Simulation summary

KCoHfSe3 in P2_1/m / r2SCAN / field gradient Vzz (K): -1.18 ×10²¹ V/m² / field gradient's asymmetry (K): 0.00 / quadrupole coupling size (K): 1.72 MHz / highest NQR line (K): 0.861 MHz / field gradient Vzz (Co): 2.57 ×10²¹ V/m² / field gradient's asymmetry (Co): 0.07